Simulation summary

- Ca3Ag2 [P4/mbm, #127]: r²SCAN principal EFG component V_zz at the Ag site -3.87 ×10²¹ V/m², Ag-site field-gradient asymmetry parameter 0.25
- Rb2Pm2PaSe6 [C2/m]: r2SCAN+rVV10 magnitude of the Pa spin magnetic moment with spin-orbit coupling, excluding 4f moments 0.92 μ_B, net non-4f spin moment including spin–orbit interaction 0.95 μB per formula unit
- La4Rh6O19 [I23, #197]: r²SCAN O 2p electron count per atom (filled states) 4.8, centroid of the occupied O 2p PDOS (E_F = 0) -3.38 eV
- Co21Sn2B6 [Fm-3m, #225], double counting: fixed, bands: r2scan, kelvin: 300: r2SCAN+DMFT at 300 K with a fixed double counting smaller of the magnetic-ion shares of the valence and conduction band edge states in DMFT, taken as 0 when no gap exists or a wide band sets it 0.00 %
- ordered MgBr0.5Cl1.5 [R-3m, #166], Sc incorporated on the Mg sublattice (ScMg), 9e (0.5, 0, 0): r2SCAN+rVV10 with HSE06 band edges luminescence band width at 300 K for capture of a hole by the defect with charge 0 0.51 eV
- ordered Ga0.5Al0.5Te [P-6m2, #187], temp. 300 K: r2SCAN+rVV10 median group velocity of heat-carrying phonons along the direction of highest thermal conductivity 1.5 km s⁻¹, median τ_ph (heat carriers, highest-κ direction) 44 ps
- InSnF3 [Cm, #8], electron transport: r2SCAN + spin-orbit coupling thermoelectric power at 900 K and a carrier density of 1e+18 cm⁻³ -743 μV/K, thermoelectric power at 900 K and a carrier density of 1e+19 cm⁻³ -545 μV/K, thermoelectric power at 900 K and a carrier density of 1e+20 cm⁻³ -348 μV/K, thermoelectric power at 900 K and a carrier density of 1e+21 cm⁻³ -161 μV/K
- Tl3Cr2ZrSe6 [C2/m]: r2SCAN+rVV10 shortest Cr–Se distance 2.58 angstrom, shortest Zr–Se distance 2.69 angstrom, shortest Tl–Se distance 3.27 angstrom